Ni3P-type Ta3Ge; DFT-r2SCAN; volume of the unit cell (Z = 8) 553.0 Å³
Sc4TiAu5 in P4/mmm; DFT-r2SCAN; unit-cell volume 189.5 Å³; number of formula units Z 1
MgCdSn2Sb4 in I-4; HISS; unit-cell volume 547.1 Å³; number of formula units Z 2
CaLaPb6 in Fm-3m; DFT-r2SCAN; volume of the unit cell (Z = 4) 960.3 Å³; volume per atom 30.01 Å³
PtTl2 in I4/mcm; DFT (LDA); conventional cell volume (Z = 4) 255.1 Å³
HfTaZr2Ti4Si8 in Cm; PET-OMat-S (machine-learned potential); volume of the unit cell (32 atoms) 510.2 Å³
KBa7Bi3Te3 in R3; r²SCAN+rVV10; unit cell volume (hexagonal axes, Z = 3) 1740 Å³
Ca2Cu2Ge2C in C2/m; HSE12s; unit-cell volume 249.5 Å³; number of formula units Z 2
WMo2O8 in P-3m1; r²SCAN+rVV10; volume of the conventional unit cell 165.8 Å³; number of formula units Z 1; volume per atom 15.07 Å³
In4Si3GeO14 in R-3m; DFT-PBEsol; unit-cell volume (hexagonal axes) 649.3 Å³; number of formula units Z 3
bismuth antimonide in R3m; PET-OMAD-S (machine-learned potential); volume of the conventional unit cell (hexagonal axes, Z = 3) 193.5 Å³
CaPd2InGa in P4/nmm; DFT-PBEsol; volume of the conventional unit cell 199.8 Å³; number of atoms in the cell 10; volume per atom 19.98 Å³
Na2AgI3 in P-3m1; SevenNet-0 (machine-learned potential); unit cell volume (Z = 1) 196.4 Å³; volume per atom 32.74 Å³
C14H16CdN10O8 in P-1; r²SCAN+rVV10; unit cell volume (Z = 1) 467.5 Å³; volume per atom 9.540 Å³
Nb4Mo2ZnSn in Pmmm; DFT-r2SCAN; conventional cell volume 137.5 Å³; number of atoms in the cell 8
Ge2STe in Cm; PET-MAD-S 1.6 (machine-learned potential) (remark: doubtful: it relaxed to a cell whose proportions differ from the given one's by over 8%); conventional cell volume 199.4 Å³; number of formula units Z 2; volume per atom 24.92 Å³